DFT results

According to r²SCAN, rhombohedral Sc4Pt3Ag (R-3m) has a formation energy of -1.07 eV per atom.

At the r²SCAN level, hexagonal LuPtP (P-6m2) shows a formation energy of -1.42 eV per atom.